orthorhombic NbO6Sr2Tm (space group #44)
functional: r²SCAN+rVV10
volume of the unit cell: 282.4 Å³
number of formula units Z: 2

orthorhombic CrSe3Sm (space group #62)
functional: DFT-r2SCAN
unit cell volume: 431.2 Å³
number of formula units Z: 4
volume per atom: 21.56 Å³

delafossite CuInO2 (space group #166)
functional: optB86b-vdW
cell volume (hexagonal axes): 166.7 Å³
number of formula units Z: 3

CoNiB2 (space group Pmc21)
functional: optPBE-vdW
volume of the unit cell (Z = 2): 64.29 Å³

rhombohedral BiMn2O6Sc (space group #146)
functional: PBE+U
volume of the unit cell (hexagonal axes): 365.1 Å³
number of atoms in the cell: 30

hexagonal Ge2Ni3Sc (space group #194)
functional: DFT-r2SCAN
volume of the conventional unit cell (12 atoms): 166.0 Å³

cubic HfNa3NiO12V3 (space group #206)
functional: DFT-r2SCAN
unit-cell volume (160 atoms): 1949 Å³

cubic Cl6TcTl2 (space group #225)
functional: DFT-r2SCAN
cell volume (36 atoms): 963.0 Å³

hexagonal CrGe3Pr (space group #194)
functional: DFT-PBE
conventional cell volume: 190.1 Å³
number of formula units Z: 2
volume per atom: 19.01 Å³

orthorhombic F7KTiZr (space group #63)
functional: DFT-r2SCAN
volume of the conventional unit cell (Z = 4): 585.2 Å³
volume per atom: 14.63 Å³

orthorhombic AlHf2Rh2 (space group #71)
functional: DFT-r2SCAN
unit cell volume: 174.4 Å³
number of formula units Z: 2

monoclinic Au4V (space group #12)
functional: HSEsol
unit cell volume: 166.2 Å³
number of formula units Z: 2